DFT results

We ran r²SCAN on K3Y3TcO8 (R-3m) and found that its distance to the convex hull is 21 meV per atom, its cohesive energy is 5.68 eV atom⁻¹ and its theoretical density is 4.16 g/cm3.